First-principles data

YRh₂Zn₃ (space group Cmm2, #35)
functional: PBEsol
volume of the unit cell (Z = 2): 193.7 Å³
volume per atom: 16.14 Å³

CuAgZnSiSe2Te2 (space group C2)
functional: PET-OMat-S (machine-learned potential)
volume of the unit cell: 417.9 Å³
number of atoms in the cell: 16
volume per atom: 26.12 Å³

Mn₅B₂ (space group C2/c, #15)
functional: PBEsol
volume of the unit cell: 254.4 Å³
number of formula units Z: 4

Mo₂Co₃Rh₃ (space group Pm, #6)
functional: PBEsol
volume of the unit cell (8 atoms): 100.4 Å³
volume per atom: 12.55 Å³

VCoNi2Si5 (space group Imm2)
functional: PBEsol
volume of the unit cell (Z = 2): 232.2 Å³

Ag₂Au₂Zn (space group C2/c, #15)
functional: r2SCAN
volume of the unit cell: 334.6 Å³
number of formula units Z: 4
volume per atom: 16.73 Å³

rutile CrO₂ (space group P4₂/mnm, #136)
functional: MACE-MPA-0 (machine-learned potential)
volume of the unit cell: 60.44 Å³
number of formula units Z: 2
volume per atom: 10.07 Å³

rocksalt MgS (space group Fm-3m, #225)
functional: PBE
volume of the unit cell: 142.9 Å³
number of atoms in the cell: 8

Sr3CaO4 (space group Cmmm)
functional: MACE-MPA-0+D3(BJ) (machine-learned potential)
volume of the unit cell (16 atoms): 260.3 Å³

MgGeAs2 (space group I-42d)
functional: r²SCAN+rVV10
volume of the unit cell: 391.3 Å³
number of atoms in the cell: 16

TiTaSi (space group I4/mmm)
functional: PET-OMAD-S (machine-learned potential)
volume of the unit cell (12 atoms): 195.0 Å³

AuNiZn₂ (space group Fm-3m, #225)
functional: PBEsol
volume of the unit cell: 215.8 Å³
number of formula units Z: 4